DFT results

Crystal; Space group; Case; Method; Remark; Result
Pnma IrSi(101) on R-3c LaAlO3(11-20); -; -; r2SCAN+rVV10; -; "minimum atom–atom distance between film and substrate 1.69 Å; interfacial dipole energy 1.74 eV"
tetragonal CaTaWO6; P42nm, #102; -; r2SCAN+U; -; "B/G 2.32; speed of longitudinal sound waves 6.31 km/s; sound velocity vT (shear mode) 3.30 km/s; average acoustic velocity 3.69 km/s; Debye temperature TD 474 K; minimum lattice contribution to the thermal conductivity 1.3 W m-1 K-1"
scheelite-type SrZnF4 (001) on top of tetragonal Ba2OTe (001); -; -; r2SCAN+rVV10; -; "separation work 0.475 J m-2; minimum atom–atom distance between film and substrate 2.66 Å; interfacial dipole energy -0.0356 eV"
Yb(NO3)3; P21/c; -; HSE06; -; calculated bandgap 4.1 eV
rhombohedral Sr2Pd6SnB; R-3m, #166; -; r2SCAN; -; "Sr-site Vzz 2.05 ×10²¹ V/m²; ηQ(Sr) 0.00; modulus of the strontium nuclear quadrupole coupling e²Qq/h 15.1 MHz; position of the highest-frequency peak in the strontium NQR spectrum 2.52 MHz; Pd-site Vzz -5.58 ×10²¹ V/m²; ηQ(Pd) 0.51"
HgC12N6H8Cl2; P-1; -; r2SCAN+rVV10; -; "⟨V_Bader⟩(Hg) 21.8 Å³; ⟨V_Bader⟩(C) 9.4 Å³; ⟨V_Bader⟩(N) 13.5 Å³; ⟨V_Bader⟩(H) 6.4 Å³; ⟨V_Bader⟩(Cl) 32.3 Å³"
SrFe2OS2; Pmmn; -; r2SCAN shifted to the HSE06 gap; -; "refractive index along the a axis at 589 nm 2.90; nb(589 nm) 2.51; index of refraction along c at a wavelength of 589 nm 2.72"
Cs2PbBr3Cl; Immm; -; r2SCAN+rVV10; -; "dNN(Pb–Cl) 2.80 Å; dNN(Pb–Br) 2.91 Å; dNN(Cs–Br) 3.53 Å"
crednerite CuMnO2; -; -; PBE+D3; -; "elastic stiffness c33 360 GPa; elastic stiffness c44 28.3 GPa; elastic stiffness c66 38.3 GPa"
cubic NiRuCuSi; F-43m, #216; -; r2SCAN; -; "⟨V_Bader⟩(Ni) 10.8 Å³; ⟨V_Bader⟩(Ru) 15.4 Å³; ⟨V_Bader⟩(Cu) 9.7 Å³; ⟨V_Bader⟩(Si) 10.7 Å³"
trigonal Sn2GeSe3; P3m1, #156; (11-20) biaxial strain, ε = +0.8%; MACE-MPA-0 (machine-learned potential); -; lowest ω_opt(Γ) (< 0 if imaginary) 20.00 cm-1
Ba3LaYS6; R-3c; at 300 K; r2SCAN+rVV10; -; "median mean free path (MFP) of heat-conducting phonons 27 nm; median vg of heat-carrying phonons 2.4 km/s; median heat-carrier lifetime 10 ps"
rhombohedral MgTe; R-3m, #166; -; r2SCAN+rVV10; -; K0 52 GPa
Si0.47B0.34P0.19O1.93 glass; -; -; r2SCAN+rVV10; a learned potential made the glass; "κ_min (Cahill-Pohl, 300 K) 0.93 W m-1 K-1; κ_min (Cahill-Pohl, high-T limit) 1.0 W m-1 K-1; longitudinal sound velocity vl 5.07 km/s; transverse sound velocity 2.91 km/s"
h-BN; -; boron vacancy complexed with nitrogen on the boron site; HSE06; -; "(+1/0) thermodynamic transition level above the valence band edge 1.85 eV; (+1/0) thermodynamic transition level below the conduction band edge 3.70 eV; (0/-1) thermodynamic transition level above the valence band edge 3.33 eV; (0/-1) thermodynamic transition level below the conduction band edge 2.22 eV; (-1/-2) thermodynamic transition level above the valence band edge 3.92 eV; (-1/-2) thermodynamic transition level below the conduction band edge 1.63 eV"
hexagonal GaTe; -; p-type carriers; HSE06 with spin–orbit coupling; -; "maximum PF/τ at 300 K 3.0 ×10¹⁰ W/(m K² s); maximum PF/τ at 600 K 8.1 ×10¹⁰ W/(m K² s)"
3C-Ag (100) on top of orthorhombic Sr3P4 (010); -; -; r2SCAN+rVV10; -; "minimum atom–atom distance between film and substrate 2.58 Å; interfacial dipole energy 1.54 eV"
BaIn2TiF8; P2/m; -; r2SCAN+U; -; "number of electrons in occupied 5p states per Ba atom 5.9; band center ε_5p − E_VBM of occupied Ba states -11.95 eV; number of electrons in occupied 5s states per In atom 1.8; band center ε_5s − E_VBM of occupied In states -1.80 eV; number of electrons in occupied 5p states per In atom 0.5; band center ε_5p − E_VBM of occupied In states -4.25 eV"
trigonal Tl3AcAs2O6; P-3m1, #164; -; r2SCAN; -; "number of electrons in occupied 2p states per O atom 4.8; band center ε_2p − E_VBM of occupied O states -2.77 eV"
Ba3Rh4In2; C2/m; -; r2SCAN; -; C46 0.9 GPa
W7Mn; R-3m; -; r2SCAN; -; "partial DOS of W 5d states at EF per eV and W atom 0.37; partial DOS of Mn 3d states at EF per eV and Mn atom 0.64"
rhombohedral Y3IrO6; R-3, #148; -; r2SCAN with HSE06 band edges; only lower bounds; "p-type pinning level above the valence band edge -1.20 eV; n-type doping limit (E_CBM − EF) 2.70 eV"
rhombohedral TmAl3(BO3)4; R32, #155; -; r2SCAN; -; spacing of the two lowest CBs 0.50 eV
tetragonal BaFeIrAs2; I-4m2, #119; -; r2SCAN; -; ρ 8.34 g/cm^3